DFT results

In7GaTe3Se5 (P3m1) / r2SCAN+D3(BJ) / volume of the unit cell: 501.1 Å³ / number of formula units Z: 1
NaLiReI6 (P312) / r2SCAN+rVV10 (remark: not the ground state) / volume of the unit cell (9 atoms): 315.1 Å³ / volume per atom: 35.02 Å³
ZnInGaS4 (P3m1) / r2SCAN+rVV10 / volume of the unit cell (14 atoms): 301.6 Å³
K3BiTe3 (P213) / r2SCAN+rVV10 / volume of the unit cell: 1085 Å³ / number of formula units Z: 4
Si4Ge3Sn (Cm) / GGA-PBEsol / volume of the unit cell: 372.8 Å³ / number of formula units Z: 2
Ta4AlSi (I422) / r2SCAN+SOC / volume of the unit cell: 198.0 Å³ / number of atoms in the cell: 12
AgCdMnF6 (C2/c) / PBE+U / volume of the unit cell: 534.6 Å³ / number of atoms in the cell: 36 / volume per atom: 14.85 Å³
Sr2NiH5 (I4mm) / r2SCAN+rVV10 / volume of the unit cell: 203.2 Å³ / number of formula units Z: 2 / volume per atom: 12.70 Å³
ZrHfO4 (P4/mmm) / GGA-PBE / volume of the unit cell: 66.14 Å³ / number of formula units Z: 1
HfNbMo2N4 (P3m1) / DFT-LDA / volume of the unit cell: 81.80 Å³ / number of atoms in the cell: 8 / volume per atom: 10.23 Å³
BaZnGe3 (Pnma) / r²SCAN / volume of the unit cell (Z = 4): 472.4 Å³
La4Cu2O (I4/mmm) / MACE-MPA-0 (machine-learned potential) / volume of the unit cell (14 atoms): 358.1 Å³